Simulation summary

We ran DFT (r2SCAN) on Ag2In2GeSe6 (Cc, #9) (elements: Ge and In) and found that its energy of the cheapest swap of Ge and In is 1.18 eV.